{"formula": "SiS2", "sg": "C2/m", "xc": "r2SCAN", "remark": "doubtful: it relaxed to a cell whose proportions differ from the given one's by over 8%", "unit-cell volume (Z = 6) [Å³]": 344.2}
{"formula": "WCu4Al3", "sg": "P4/mmm", "xc": "HSE06", "remark": "doubtful: it relaxed to a cell whose proportions differ from the given one's by over 8%", "unit-cell volume [Å³]": 105.0, "number of formula units Z": 1}
{"formula": "barium bismuth selenide Ba3Bi2Se6", "sg": "R-3m", "xc": "rVV10", "unit-cell volume (hexagonal axes) [Å³]": 1105, "number of atoms in the cell": 33}
{"formula": "LuNi4Sn", "sg": "F-43m", "xc": "r2SCAN", "unit-cell volume [Å³]": 332.9, "number of formula units Z": 4}
{"formula": "MgLuScB6", "sg": "P-6m2", "xc": "r²SCAN+SOC", "unit-cell volume (Z = 1) [Å³]": 92.42}
{"formula": "Mg2SSe", "sg": "P3m1", "xc": "SevenNet-l3i5 (machine-learned potential)", "unit-cell volume [Å³]": 199.8, "number of atoms in the cell": 8}
{"formula": "Gd-Tl compound GdTl3", "sg": "Pm-3m", "xc": "PET-OMat-S (machine-learned potential)", "unit-cell volume (4 atoms) [Å³]": 111.7}
{"formula": "Na3SrCrW2ReO12", "sg": "P2/c", "xc": "r²SCAN+U", "unit-cell volume [Å³]": 455.6, "number of formula units Z": 2}
{"formula": "Ti3Ta3C4N2", "sg": "P4mm", "xc": "r2SCAN", "unit-cell volume [Å³]": 125.7, "number of atoms in the cell": 12}
{"formula": "aluminum indium nitride Al9In3N2", "sg": "P-3m1", "xc": "HSEsol", "unit-cell volume [Å³]": 239.9, "number of atoms in the cell": 14}
{"formula": "Nb-Ru compound Nb2Ru3", "sg": "I4/mmm", "xc": "MACE-MPA-0 (machine-learned potential)", "unit-cell volume (Z = 2) [Å³]": 159.3, "volume per atom [Å³]": 15.93}
{"formula": "magnesium carbide Mg2C3", "sg": "Pnnm", "xc": "r²SCAN+rVV10", "unit-cell volume (Z = 2) [Å³]": 124.0, "volume per atom [Å³]": 12.40}
{"formula": "CaGeO3 perovskite", "sg": "Pnma", "xc": "PBE+D3", "unit-cell volume [Å³]": 211.2, "number of atoms in the cell": 20}
{"formula": "francium sodium titanium fluoride Fr2NaTiF6", "sg": "C2/m", "xc": "r²SCAN+U", "unit-cell volume [Å³]": 731.2, "number of formula units Z": 4}
{"formula": "Mg2Zn3S4Se", "sg": "I-4m2", "xc": "r²SCAN+D4", "unit-cell volume [Å³]": 423.2, "number of atoms in the cell": 20}
{"formula": "antiperovskite La3AlC", "xc": "HSE06", "unit-cell volume [Å³]": 142.5, "number of atoms in the cell": 5}
{"formula": "Sc2NiGa", "sg": "P4/mmm", "xc": "r2SCAN", "unit-cell volume [Å³]": 68.51, "number of atoms in the cell": 4}
{"formula": "Mn-Co-Zn compound MnCo5Zn2", "sg": "I4/mmm", "xc": "SevenNet-l3i5 (machine-learned potential)", "unit-cell volume (Z = 2) [Å³]": 186.8}
{"formula": "BiPSe3", "sg": "P21/m", "xc": "SCAN+rVV10", "unit-cell volume [Å³]": 254.0, "number of atoms in the cell": 10, "volume per atom [Å³]": 25.40}
{"formula": "lanthanum zirconium silicide LaZr2Si", "sg": "Cmcm", "xc": "PET-MAD-S 1.6 (machine-learned potential)", "unit-cell volume [Å³]": 395.6, "number of formula units Z": 4}
{"formula": "Er3Pt", "sg": "Pnma", "xc": "r2SCAN", "unit-cell volume (16 atoms) [Å³]": 422.1}
{"formula": "barium uranium oxide Ba2UO5", "sg": "C2/c", "xc": "r2SCAN", "unit-cell volume [Å³]": 585.0, "number of atoms in the cell": 32}
{"formula": "β-NiS", "xc": "BEEF-vdW", "unit-cell volume (hexagonal axes, 18 atoms) [Å³]": 255.6}
{"formula": "Cs4OBrF", "sg": "P21/m", "xc": "r²SCAN+rVV10", "unit-cell volume [Å³]": 489.4, "number of formula units Z": 2, "volume per atom [Å³]": 34.96}
{"formula": "Ba2MgAu4Al3", "sg": "P-4m2", "xc": "r2SCAN", "unit-cell volume [Å³]": 232.8, "number of formula units Z": 1, "volume per atom [Å³]": 23.28}
{"formula": "In2P2S6", "sg": "Pc", "xc": "r²SCAN+rVV10", "unit-cell volume [Å³]": 478.0, "number of atoms in the cell": 20, "volume per atom [Å³]": 23.90}
{"formula": "Ta-W-Ir compound Ta6W5Ir", "sg": "Immm", "xc": "r2SCAN", "unit-cell volume (Z = 2) [Å³]": 399.6}
{"formula": "hafnium cobalt silicide HfCoSi", "sg": "F-43m", "xc": "LDA", "unit-cell volume (12 atoms) [Å³]": 182.5}
{"formula": "In4As2PSb", "sg": "I-4", "xc": "sX-LDA", "unit-cell volume [Å³]": 453.7, "number of atoms in the cell": 16, "volume per atom [Å³]": 28.36}
{"formula": "Ca6HfS8", "sg": "Fm-3m", "xc": "PBEsol", "unit-cell volume (60 atoms) [Å³]": 1399}
{"formula": "LuAuGe", "sg": "P63mc", "xc": "r2SCAN", "unit-cell volume [Å³]": 119.6, "number of formula units Z": 2}
{"formula": "hafnium nickel germanide HfNiGe2", "sg": "P4/nmm", "xc": "r2SCAN", "unit-cell volume [Å³]": 126.2, "number of atoms in the cell": 8}